Simulation summary

Compound; Space group; Method; Remark; Result
tetragonal CsN3(101) contacted by β-WP2(010); -; r2SCAN+rVV10 with HSE06 band edges; this method failed a lab check: a barrier's change between two metals on one substrate; "n-SBH 2.95 eV; p-SBH 2.46 eV"
Ba2FePtO6; Fm-3m, No. 225; r2SCAN+U; -; net magnetization 0.60 μ_B/atom
BaCo2Al9; P6/mmm; r²SCAN; -; B0 89 GPa
RbVCl3; P6_3/mmc, No. 194; r2SCAN+U+rVV10; -; "mean atoms-in-molecules (AIM) basin volume for Rb 27.8 Å3; mean atoms-in-molecules (AIM) basin volume for V 10.8 Å3; mean atoms-in-molecules (AIM) basin volume for Cl 29.1 Å3"